Simulation summary

K3La2TbS6 in C2/m / MACE-MPA-0 (machine-learned potential) / polycrystalline shear wave velocity: 2.492 km/s / Debye temperature from elastic wave velocities: 269.3 K
Cs4ZnCd3As4 in I-42m / PET-OMAD-S (machine-learned potential) / polycrystalline shear wave velocity: 1.560 km/s / Debye temperature from elastic wave velocities: 165.9 K